We ran r²SCAN on VMo<sub>7</sub> (space group #166) and found that its unscreened plasma frequency is 6.93 eV, its root-mean-square Fermi velocity is 7.42 ×10⁵ m/s, its ρλ is 8.27 ×10⁻¹⁶ Ω m², its minimum plasma energy ħω_p is 6.87 eV, its Drude plasma energy (maximum over directions) is 7.06 eV and its best-axis ρλ is 7.99 ×10⁻¹⁶ Ω m².